| Crystal | Symmetry | Functional | Result |
|---|---|---|---|
| CaGe | Cmcm | GGA-PBEsol | conventional cell volume (8 atoms) 192.4 Å³ |
| B3 aluminium phosphide | - | PET-OMat-S+D3(BJ) (machine-learned potential) | conventional cell volume (Z = 4) 162.1 Å³ |
| Mn2Ti2O7 | C2/m | PBE+U | conventional cell volume 284.2 Å³; number of atoms in the cell 22 |
| Nb2SiB | P63/mmc | BEEF-vdW | conventional cell volume 116.3 Å³; number of formula units Z 2 |
| C8H18N2O4 | C2/m | PET-OMat-S+D3(BJ) (machine-learned potential) | conventional cell volume (Z = 2) 517.8 Å³; volume per atom 8.090 Å³ |
| Ra6STe5 | C2/m | r2SCAN+rVV10 | conventional cell volume (Z = 2) 1079 Å³ |
| rock-salt zinc(II) oxide | - | PET-MAD-S 1.6 (machine-learned potential) | conventional cell volume (Z = 4) 77.48 Å³; volume per atom 9.685 Å³ |
| RbLiGa2Cl8 | R-3 | r2SCAN+rVV10 | conventional cell volume (hexagonal axes) 898.6 Å³; number of atoms in the cell 36 |
| CaNb2O4 | Pbcm | HSE | conventional cell volume (28 atoms) 348.3 Å³ |
| wurtzite cadmium selenide | P6_3mc | GGA-PBEsol | conventional cell volume (Z = 2) 113.0 Å³ |
| TiZr3Mo2C3 | P3m1 | GGA-PBEsol | conventional cell volume (Z = 1) 129.8 Å³; volume per atom 14.42 Å³ |
| CCl2F2 (CFC-12) | Fdd2 | HSE06+D3(BJ) | conventional cell volume 823.1 Å³; number of formula units Z 8; volume per atom 20.58 Å³ |
| Na2Se4U | Cmmm | r2SCAN+rVV10 | conventional cell volume 405.0 Å³; number of atoms in the cell 14 |
| Lu2O2(CO3) (lutetium oxycarbonate) | Cmcm | r²SCAN | conventional cell volume 367.7 Å³; number of formula units Z 4 |
| Hf3ZrO2Te2 | P3m1 | GGA-PBEsol | conventional cell volume 137.0 Å³; number of formula units Z 1 |
| Na6Mg3Ge4Se12 | P2 | r²SCAN | conventional cell volume 603.2 Å³; number of atoms in the cell 25 |